Simulation summary

Calculations on Gd2TeS2 [Immm] with r²SCAN+rVV10 yield a unit-cell volume (10 atoms) of 308.7 Å³.
Calculations on magnesium fluoride [P6222, no. 180] with CHGNet 0.3.0 (machine-learned potential) yield a volume of the conventional unit cell (9 atoms) of 196.2 Å³.
With r2SCAN meta-GGA, we obtain for Au2BiGa [R-3m, no. 166] a unit cell volume (hexagonal axes, 12 atoms) of 260.8 Å³.
Calculations on Ag2CuSn [Pmm2, no. 25] with DFT (PBE) yield a volume of the conventional unit cell of 143.3 Å³ and a number of atoms in the cell of 8.
With r2SCAN meta-GGA, we obtain for Ag2BeSnTe4 [I-42m, no. 121] a volume of the conventional unit cell (Z = 2) of 485.6 Å³.
Calculations on MgCu2Ga [P4/mmm] with SevenNet-l3i5 (machine-learned potential) (remark: doubtful: it relaxed to a cell whose proportions differ from the given one's by over 8%) yield a volume of the conventional unit cell (Z = 1) of 56.95 Å³ and a volume per atom of 14.24 Å³.
Calculations on BiS6Sc3 [P21/m, no. 11] with r2SCAN meta-GGA yield a cell volume V of 421.0 Å³ and a number of formula units Z of 2.
Calculations on NPtTa2V [P4/mmm, no. 123] with r2SCAN meta-GGA yield a unit cell volume (5 atoms) of 70.15 Å³ and a volume per atom of 14.03 Å³.
Calculations on Ni5PSi [P4/mmm, no. 123] with r2SCAN meta-GGA yield a conventional cell volume of 76.38 Å³, a number of atoms in the cell of 7 and a volume per atom of 10.91 Å³.
With DFT (PBE), we obtain for anatase HfO2 [I41/amd] a volume of the unit cell (12 atoms) of 171.9 Å³ and a volume per atom of 14.32 Å³.
Calculations on CdAl4P4S [R3m] with r2SCAN meta-GGA yield a unit-cell volume (hexagonal axes, 30 atoms) of 639.0 Å³.
Calculations on MgZnIn [F-43m] with r2SCAN meta-GGA yield a unit cell volume of 258.7 Å³ and a number of formula units Z of 4.
Calculations on Mn2TaS4 [C2/m] with SevenNet-0 (machine-learned potential) yield a cell volume V of 219.9 Å³ and a number of formula units Z of 2.
With r2SCAN meta-GGA, we obtain for B2MoTa [Amm2, no. 38] a unit cell volume (Z = 2) of 86.00 Å³ and a volume per atom of 10.75 Å³.
Calculations on Ga5B3As8 [R3m] with PET-MAD-S 1.6 (machine-learned potential) yield a cell volume V (hexagonal axes) of 921.9 Å³ and a number of formula units Z of 3.
With r2SCAN meta-GGA, we obtain for Mg3Fe4Pd6ZnAl6 [P4/mmm] a cell volume of 280.4 Å³ and a number of formula units Z of 1.
Calculations on F3NZn3 [Pm-3m, no. 221] with PET-MAD-S 1.6 (machine-learned potential) yield a volume of the conventional unit cell of 76.57 Å³ and a number of atoms in the cell of 7.
With DFT-LDA, we obtain for arsenic dioxide [Im-3m, no. 229] a unit cell volume of 400.3 Å³ and a number of atoms in the cell of 36.
Calculations on Al2CoRh [P4/mmm, no. 123] with MACE-MPA-0 (machine-learned potential) yield a unit-cell volume (4 atoms) of 50.68 Å³ and a volume per atom of 12.67 Å³.
With r2SCAN meta-GGA, we obtain for cubic perovskite CsCdBr3 [Pm-3m] a unit-cell volume of 170.9 Å³ and a number of atoms in the cell of 5.
With DFT (PBEsol), we obtain for tetragonal silver(I,III) oxide a volume of the conventional unit cell (32 atoms) of 421.1 Å³ and a volume per atom of 13.16 Å³.
With rMS-RPBEl, we obtain for MgS3TeZn3 [Amm2, no. 38] a unit cell volume of 370.8 Å³ and a number of formula units Z of 2.
With DFT-LDA, we obtain for ordered PbS0.5Se0.5 [Amm2, no. 38] a unit cell volume of 207.9 Å³, a number of atoms in the cell of 8 and a volume per atom of 25.99 Å³.
Calculations on Ag2Cs2GeO6Si [C2, no. 5] with DFT (PBEsol) yield a unit cell volume of 424.6 Å³ and a number of formula units Z of 2.
Calculations on MoTaTi [C2/m, no. 12] with r2SCAN meta-GGA yield a unit-cell volume (12 atoms) of 200.4 Å³.
With r2SCAN meta-GGA, we obtain for magnesium cyanamide [R-3m, no. 166] a unit cell volume (hexagonal axes) of 130.3 Å³ and a number of atoms in the cell of 12.
Calculations on GeHf3O8 [P4/mmm, no. 123] with PBE+U yield a unit cell volume (Z = 1) of 128.6 Å³.
With MACE-MPA-0 (machine-learned potential), we obtain for BiNa3O9Ta2 [P-3m1, no. 164] a unit cell volume of 200.1 Å³ and a number of atoms in the cell of 15.
With DFT-LDA, we obtain for CdI2-type palladium ditelluride a volume of the unit cell of 70.17 Å³ and a number of formula units Z of 1.
Calculations on L12 Ga3Sc [Pm-3m, no. 221] with r2SCAN meta-GGA yield a volume of the conventional unit cell of 67.72 Å³ and a number of formula units Z of 1.
Calculations on AsMg6 [P-1, no. 2] with r2SCAN meta-GGA yield a unit-cell volume of 1608 Å³ and a number of atoms in the cell of 70.
Calculations on LuAuO2 [R-3m] with r2SCAN meta-GGA yield a unit cell volume (hexagonal axes, 12 atoms) of 189.1 Å³ and a volume per atom of 15.76 Å³.